First-principles data

Compound  Symmetry  Method  Result
K₂S (potassium sulfide)  P6₃/mmc  r²SCAN+rVV10  dNN(K–S) 3.03 Å; K–K nearest-neighbor distance 3.48 Å
LiK₂IF₆  P-1  DFT-r2SCAN  dNN(Li–F) 1.79 Å; dNN(I–F) 2.03 Å; dNN(K–F) 2.56 Å
AuMg₃Y₄  P4/mmm  DFT-r2SCAN  dNN(Y–Au) 3.12 Å; dNN(Y–Mg) 3.26 Å
BeO (beryllium oxide)  Pm-3n  DFT-r2SCAN  dNN(Be–O) 1.64 Å
Zr₂CrTl₂S₆  C2/m  DFT-r2SCAN  dNN(Cr–S) 2.47 Å; dNN(Zr–S) 2.56 Å; dNN(Tl–S) 3.18 Å
Pt₃ZrCa₂Ge₄  P-4m2  DFT-r2SCAN  dNN(Pt–Ge) 2.50 Å; dNN(Zr–Ge) 2.70 Å; dNN(Ca–Ge) 3.20 Å
Bi₂PtCa  P4/nmm  r²SCAN+rVV10  dNN(Pt–Bi) 2.80 Å; dNN(Ca–Pt) 3.19 Å; Bi–Bi nearest-neighbor distance 3.30 Å
Rh₂ScNa₃O₆  C2/m  DFT-r2SCAN  dNN(Rh–O) 2.08 Å; dNN(Sc–O) 2.12 Å; dNN(Na–O) 2.32 Å
Ga₃PdNi₂Sc₃  P-62m  DFT-r2SCAN  dNN(Ni–Ga) 2.55 Å; dNN(Pd–Ga) 2.59 Å; dNN(Sc–Ni) 2.72 Å
C₁₅H₁₄Cl₂N₂O₂  P-1  r²SCAN+rVV10  dNN(H–N) 1.01 Å; dNN(C–H) 1.08 Å; dNN(C–O) 1.23 Å; dNN(C–N) 1.33 Å; C–C nearest-neighbor distance 1.38 Å; dNN(C–Cl) 1.73 Å
Sn₃GaAu₄Ba₂  P-4m2  DFT-r2SCAN  dNN(Au–Ga) 2.75 Å; dNN(Au–Sn) 2.75 Å; dNN(Ba–Sn) 3.65 Å
Mg2VBr6  C2/m  r²SCAN+U+rVV10  dNN(V–Br) 2.65 Å; dNN(Mg–Br) 2.67 Å
CuIr₂Sc₃  Cmmm  DFT-r2SCAN  dNN(Sc–Ir) 2.78 Å; dNN(Sc–Cu) 2.79 Å
ZnTa₈  I4/mmm  DFT-r2SCAN  Ta–Ta nearest-neighbor distance 2.83 Å; dNN(Ta–Zn) 2.83 Å
LiMgGa2Br5  Cmc21  r²SCAN+rVV10  dNN(Li–Br) 2.45 Å; dNN(Mg–Br) 2.68 Å; dNN(Ga–Br) 2.87 Å
Co₃V₃Ta₆C₂  Imm2  DFT-r2SCAN  dNN(Ta–C) 2.15 Å; dNN(V–Co) 2.39 Å; V–V nearest-neighbor distance 2.51 Å